CdZnSeS in P3m1, (10-10)-oriented surface, top layer CdSe, then ZnS, from the bulk band edges; r2SCAN; surface ionisation energy: 6.0 eV
Sr₆TiO₈ in Fm-3m, (100)-oriented surface, top layer O, then Sr₄O₂, from the bulk band edges; HSE06; surface ionisation energy: 4.6 eV
TiSn₄S₅Se₅, neutral Se vacancy (site 1 of 5) in a sheet, 30-atom supercell; r²SCAN+D3(BJ)-ATM; ionisation energy: 5.7 eV
Cu2O3 in Fdd2, (010) surface, 11.9 Å film; LDA+U; surface ionisation energy: 7.2 eV
InGa₂As₂Sb in Cm, (010)-oriented surface, slab thickness = 10.5 Å; r²SCAN+D4; surface ionisation energy: 5.0 eV
ilmenite-type cadmium metagermanate, (0001)-oriented surface, top layer Cd, then 3 O, from the bulk band edges; HSE06; surface ionisation energy: 6.4 eV
KCeS2 in R-3m, (10-14) surface, ending in S over KCe, from the bulk band edges; r²SCAN+rVV10; surface ionisation energy: 3.1 eV
germanium nitride in I-43d, (310)-oriented surface, top layer 2 Ge, then N, from the bulk band edges; r2SCAN; surface ionisation energy: 6.1 eV
half-Heusler ScRhTe, (111)-oriented surface, top layer a half-occupied layer of Te, then Sc, from the bulk band edges; HSE06; surface ionisation energy: 4.5 eV
Zn₃Sb₄O₆F₆ in I-43m, (110)-oriented surface, top layer F (out of O₂F₂), then Zn₂F₂, from the bulk band edges; r2SCAN; surface ionisation energy: 7.6 eV
calcium borohydride diammoniate in Pbcn, (001)-oriented surface, top layer H, then H and N, from the bulk band edges; HSE06; surface ionisation energy: 7.0 eV
TaVO₄ in P2₁/c, (001)-oriented surface, top layer 2 O, then TaV, from the bulk band edges; r²SCAN+U; surface ionisation energy: 5.5 eV
CaBiCuS₃ in P2₁/m, (10-1)-oriented surface, top layer Ca, then S, from the bulk band edges; r2SCAN; surface ionisation energy: 3.3 eV
Cu₂(HCO₃)(NO₃)₃ in P2₁, (100)-oriented surface; r²SCAN+U+rVV10; surface ionisation energy: 7.8 eV
Ba4PtO6 in R-3c, (10-11) surface, ending in O over 2 Ba, from the bulk band edges; r2SCAN; surface ionisation energy: 2.4 eV
Bi₂STeI₂ in Pm, 2D sheet, 1L; HSE06+D3 (remark: doubtful); surface ionisation energy: 6.6 eV